DFT results

Compound, Symmetry, Case, Method, Remark, Result
ScInF4, "C2/c, #15", -, r²SCAN, -, "electrons per atom (filled shells, Sc 3d) 1.0; band centre from the valence band top (filled shells, Sc 3d) -6.05 eV; electrons per atom (filled shells, In 5s) 1.8; band centre from the valence band top (filled shells, In 5s) -1.79 eV; electrons per atom (filled shells, In 5p) 0.5; band centre from the valence band top (filled shells, In 5p) -3.98 eV"
Li2Mo4O13, P-1, -, HSE06, -, calculated least direct gap 3.63 eV; calculated band gap with spin-orbit coupling 3.62 eV
BaPd3Au9, "C2/m, #12", -, r²SCAN, -, volume 19.0 Å³ per atom
Sr2GaSn, P21/m, -, r²SCAN, -, mean Bader charge (Sr) 1.33 e; mean Bader charge (Ga) -1.18 e; mean Bader charge (Sn) -1.49 e
Be2SeS, "I-42d, #122", "substitutional phosphorus on the sulfur site, optimal growth conditions for forming the defect", r2SCAN with HSE06 band edges, -, formation energy with Fermi level in mid gap 0.63 eV
CaGeO2(OH)2, "Cc, #9", -, r²SCAN, -, mean electron mass 0.46 electron masses
InAlTe3, R3c, -, PBEsol, without LO-TO splitting, top optical phonon 251 cm⁻¹
V3Mn4Ge, "R-3m, #166", -, PBEsol, -, energy of formation -0.36 eV per atom